DFT results

lithium telluride (Li2Te) (P4/nmm, #129)
functional: DD-RSH-CAM
calculated smallest valence-to-conduction band gap at the same k-point: 3.462 eV

ordered Cs0.2Rb0.4K0.4H (C2/m, #12)
functional: mTASK
calculated smallest valence-to-conduction band gap at the same k-point: 7.061 eV

BaSrBiI (R3m, #160)
functional: HSE
calculated smallest valence-to-conduction band gap at the same k-point: 1.745 eV
hole effective mass (harmonic mean over directions): 0.496 mₑ

carbon tetrafluoride (CF4) (Cmc21, #36)
functional: rev-vdW-DF2
calculated smallest valence-to-conduction band gap at the same k-point: 9.168 eV

NaBaSrO6I (R3, #146)
functional: HSE
calculated smallest valence-to-conduction band gap at the same k-point: 4.070 eV

Ga2InPAs2 (P3m1, #156)
functional: Hartree-Fock
calculated smallest valence-to-conduction band gap at the same k-point: 6.622 eV

ordered Hg0.75Zn0.25S0.25Te0.75 (R3m, #160), [11-20]–[0001] shear strain: +1.8%
functional: r²SCAN
calculated smallest valence-to-conduction band gap at the same k-point: 0.352 eV

AlBN2 (P3m1, #156)
functional: DD-PBE0
calculated smallest valence-to-conduction band gap at the same k-point: 6.810 eV

ordered Mg0.5Hg0.5O (R-3m, #166)
functional: HSE
calculated smallest valence-to-conduction band gap at the same k-point: 3.734 eV

Cd2HgZnTe4 (R3m)
functional: GGA-PBEsol
calculated smallest valence-to-conduction band gap at the same k-point: 0.219 eV

NaLiBe2Sb2 (P-3m1), +3.6% uniaxial strain along [11-20]
functional: DD-RSH-CAM
calculated smallest valence-to-conduction band gap at the same k-point: 1.684 eV

lead pyrotantalate (Pb2Ta2O7) (Fd-3m, #227), lattice parameters set to Ca2Ta2O7 values
functional: r²SCAN
calculated smallest valence-to-conduction band gap at the same k-point: 1.740 eV

ordered K0.5Rb0.5CaAs0.5Sb0.5 (P4mm, #99)
functional: MGGAC
calculated smallest valence-to-conduction band gap at the same k-point: 2.404 eV

HgMg5Se4Te2 (P3m1, #156)
functional: vdW-DF3-opt1
calculated smallest valence-to-conduction band gap at the same k-point: 0.479 eV

K2MgH3F (Immm, #71), +1% biaxial strain parallel to (001)
functional: r²SCAN
calculated smallest valence-to-conduction band gap at the same k-point: 4.462 eV

ordered Ga0.375Al0.625N (P1, #1), ordered, space group P1, 50% unlike pairs
functional: PBE0@PBE
calculated smallest valence-to-conduction band gap at the same k-point: 5.315 eV